Within r2SCAN, Gd4O5Se (P-3m1, #164) is found to have a density of 8.17 g/cm³, an energy above competing phases of 27 meV/atom and a cohesive energy of 6.78 eV/atom. Sc6BeZnN2 (Fm-3m, #225) was studied in r2SCAN, where its density equals 3.70 g/cm³, its cohesive energy equals 4.89 eV/atom and its states at Fermi level equals 0.28 per eV per atom. PrFeCo3Si4 (I4/mmm, #139) was studied in r2SCAN, where its density equals 6.81 g/cm³ and its states at Fermi level equals 0.353 per eV per atom. Rb2MnF4 (I4/mmm) was studied in r2SCAN, where its density equals 4.05 g/cm³, its energy above competing phases equals -5 meV/atom and its cohesive energy equals 4.15 eV/atom. In experiments on it, the density is 3.95 g/cm³ (K2NiF4 type, 293 K, pycnometry). LiGa3 (Pm-3m) was studied in PBEsol, where its density equals 5.634 g/cm³, its mean distance to the nearest neighbour equals 2.824 Å, its lattice constant a equals 3.994 Å and its mean distance from the Ga site to its 12 nearest neighbours equals 2.824 Å. Within r2SCAN, Ru3Os9B14H2 (P3m1, #156) is found to have a density of 13.65 g/cm³, an energy above competing phases of 36 meV/atom, a cohesive energy of 6.78 eV/atom and a states at Fermi level of 0.28 per eV per atom. Within r2SCAN+U, Cs2KCrCl6 (Fm-3m, #225) is found to have a density of 3.10 g/cm³ and an energy above competing phases of -9 meV/atom. K2SiO3 (Cmcm, #63) was studied in r2SCAN, where its density equals 2.59 g/cm³ and its cohesive energy equals 5.00 eV/atom. When K2SiO3 (orthorhombic) is measured, the density is 2.417 g/cm³. Li5V3O8 (C2, #5) was studied in r2SCAN, where its density equals 3.91 g/cm³, its energy above competing phases equals 52 meV/atom and its cohesive energy equals 5.31 eV/atom. (S2Cl2)(I2) (C2/c, #15) was studied in rev-vdW-DF2, where its density equals 2.94 g/cm³ and its energy above competing phases equals 74 meV/atom. Within r2SCAN, Tl3BS3 (P21/m) is found to have a density of 6.56 g/cm³, an energy above competing phases of -17 meV/atom and a cohesive energy of 3.56 eV/atom. Within PBE, CsGdS2 (P6_3/mmc, #194) is found to have a density of 4.89 g/cm³, an energy above competing phases of -151 meV/atom and a cohesive energy of 4.48 eV/atom. VRh4Pt4 (I4/mmm, #139) was studied in r2SCAN, where its density equals 16.08 g/cm³, its energy above competing phases equals -63 meV/atom, its cohesive energy equals 5.77 eV/atom and its states at Fermi level equals 0.76 per eV per atom. Li2NbN2 (P63/mmc) was studied in r2SCAN, where its density equals 4.83 g/cm³, its cohesive energy equals 4.81 eV/atom and its states at Fermi level equals 0.28 per eV per atom. Within r2SCAN+D4, CH4O2Se (P21) is found to have a density of 2.41 g/cm³ and an energy above competing phases of 332 meV/atom. VNiAs2 (Pnma) was studied in r2SCAN, where its density equals 7.65 g/cm³, its energy above competing phases equals 64 meV/atom, its cohesive energy equals 4.18 eV/atom and its states at Fermi level equals 0.41 per eV per atom. NbSiBr7Cl (C2/m, #12) was studied in r2SCAN+rVV10, where its density equals 3.54 g/cm³, its energy above competing phases equals 38 meV/atom and its cohesive energy equals 3.34 eV/atom. Within r2SCAN+rVV10, Ca3BiO3I3 (P21/m) is found to have a density of 4.91 g/cm³, an energy above competing phases of 2 meV/atom and a cohesive energy of 4.44 eV/atom. Within r2SCAN, Zr3TiPb2N2 (P3m1, #156) is found to have a density of 9.18 g/cm³, a cohesive energy of 5.70 eV/atom and a states at Fermi level of 0.47 per eV per atom. Within r2SCAN, YFe2Ge2 (I4/mmm, #139) is found to have a density of 6.87 g/cm³, an energy above competing phases of -28 meV/atom, a cohesive energy of 4.72 eV/atom and a states at Fermi level of 0.32 per eV per atom. Hf2TiSb (Cmcm, #63) was studied in r2SCAN, where its density equals 10.78 g/cm³, its energy above competing phases equals 151 meV/atom, its cohesive energy equals 5.29 eV/atom and its states at Fermi level equals 0.62 per eV per atom. HgSe (P4_2/n, #86) was studied in r2SCAN+rVV10, where its density equals 7.77 g/cm³, its energy above competing phases equals 92 meV/atom and its cohesive energy equals 1.88 eV/atom. As measured, HgSe (F-43m) has a cohesive energy of 344 kJ/mol (heats of formation). As measured, HgSe (zincblende, F-43m) has a density of 8.24 g/cm³ (calculated from unit cell). Fe3Co4Al (Im-3m, #229) was studied in r2SCAN, where its density equals 7.81 g/cm³, its energy above competing phases equals 14 meV/atom, its cohesive energy equals 4.86 eV/atom and its states at Fermi level equals 0.20 per eV per atom. Ba2AuBi (Fm-3m, #225) was studied in r2SCAN+rVV10, where its density equals 7.97 g/cm³, its energy above competing phases equals 24 meV/atom and its cohesive energy equals 3.73 eV/atom.